First-principles data

1. rock-salt AgF [Fm-3m]: PET-OMat-S (machine-learned potential) unit-cell volume 126.5 Å³, number of formula units Z 4
2. orthorhombic PtNiGe₂ [No. 26]: GGA-PBEsol volume of the unit cell 117.2 Å³, number of formula units Z 2
3. hexagonal La(BF₄)₃ [No. 176]: r²SCAN unit cell volume 424.0 Å³, number of atoms in the cell 32
4. orthorhombic LiTaO₃ [No. 63]: SevenNet-l3i5+D3(BJ) (machine-learned potential) cell volume V (Z = 4) 283.8 Å³